1. Al3Sc4N7 (space group C2/m): GGA-PBE unit-cell volume (Z = 2) 287.7 Å³, volume per atom 10.27 Å³
2. AgAl3 (space group I4/mmm): GGA-PBE unit-cell volume (8 atoms) 136.1 Å³
3. CsZnAmSe2S (space group Cmcm): r²SCAN unit-cell volume 722.4 Å³, number of atoms in the cell 24
4. TlSnF3 (space group Pm-3m): GGA-PBEsol unit-cell volume (5 atoms) 99.52 Å³
5. NbW3CN3 (space group Cm): GGA-PBE unit-cell volume 198.8 Å³, number of formula units Z 2, volume per atom 12.42 Å³
6. NaTl2SbCl6 (space group P21/c): r²SCAN+rVV10 unit-cell volume (20 atoms) 561.2 Å³, volume per atom 28.06 Å³
7. NaBiS2 (space group R-3m): r²SCAN+D4 unit-cell volume (hexagonal axes, 12 atoms) 361.3 Å³
8. Zr3Ti2Sb3S (space group P63/mcm): r²SCAN unit-cell volume 354.8 Å³, number of atoms in the cell 18
9. SnIrF6 (space group R-3): r²SCAN unit-cell volume (hexagonal axes) 337.4 Å³, number of atoms in the cell 24
10. Cd4S3Te (space group Cm): Stillinger-Weber (force field) unit-cell volume 430.9 Å³, number of formula units Z 2
11. NaAg2In3S6 (space group C2/m): PET-OMat-S (machine-learned potential) unit-cell volume 503.3 Å³, number of atoms in the cell 24
12. Hf2Au (space group I4/mmm): r²SCAN unit-cell volume (6 atoms) 121.7 Å³
13. V3O7 (space group I4/mmm): r²SCAN+U unit-cell volume 697.8 Å³, number of atoms in the cell 60, volume per atom 11.63 Å³
14. VNbCN (space group P3m1): GGA-PBE unit-cell volume (Z = 1) 39.72 Å³, volume per atom 9.929 Å³
15. Ba2ScRuO6 (space group Fm-3m): GGA-PBEsol unit-cell volume 533.4 Å³, number of formula units Z 4
16. Ta3Nb3W4Mo4 (space group Cmmm): PET-MAD-S 1.6 (machine-learned potential) unit-cell volume (28 atoms) 468.3 Å³, volume per atom 16.73 Å³
17. VMoSi4C6 (space group P3m1): GGA-PBEsol unit-cell volume 130.5 Å³, number of atoms in the cell 12
18. KICl2 (space group R-3m): HSE03 unit-cell volume (hexagonal axes, 12 atoms) 406.0 Å³
19. Mg4SeTe3 (space group P3m1): GGA-PBEsol unit-cell volume 251.8 Å³, number of formula units Z 1
20. orthorhombic perovskite LaMnO3: HSE unit-cell volume (20 atoms) 246.4 Å³
21. TiSn3SSe7 (space group P3m1): PET-OMat-S+D3(BJ) (machine-learned potential) unit-cell volume 289.7 Å³, number of atoms in the cell 12, volume per atom 24.15 Å³
22. Ce2O2Cl5 (space group Cmmm): SevenNet-0 (machine-learned potential) unit-cell volume (18 atoms) 519.5 Å³
23. PtAuS2 (space group P2/m): GGA-PBEsol unit-cell volume (Z = 2) 152.7 Å³
24. Hg2Cd (space group I4/mmm): GGA-PBE unit-cell volume 156.1 Å³, number of formula units Z 2
25. MgAg2TiSe4 (space group I-4): r²SCAN+D3(BJ) unit-cell volume (16 atoms) 409.2 Å³, volume per atom 25.58 Å³
26. ordered CdS0.2Se0.8 (space group R3m): PET-OMat-S (machine-learned potential) unit-cell volume (hexagonal axes, 30 atoms) 873.5 Å³
27. Ce2Si2S7 (space group P-1): r²SCAN unit-cell volume 998.8 Å³, number of formula units Z 4
28. Ca5Ti5Ge2F38 (space group P-1): r²SCAN+U unit-cell volume 778.0 Å³, number of formula units Z 1
29. Sn4Si3C (space group P3m1): PET-MAD-S 1.6 (machine-learned potential) unit-cell volume 197.6 Å³, number of atoms in the cell 8
30. Li4BaN2 (space group I41/amd): PET-OMat-S (machine-learned potential) unit-cell volume 425.6 Å³, number of formula units Z 4
31. ordered Hg0.4Mg0.2Zn0.4S0.4Te0.6 (space group Pm): SevenNet-l3i5+D3(BJ) (machine-learned potential) unit-cell volume 558.4 Å³, number of atoms in the cell 20
32. BaCu3O4 (space group Cmmm): r²SCAN unit-cell volume 239.0 Å³, number of atoms in the cell 16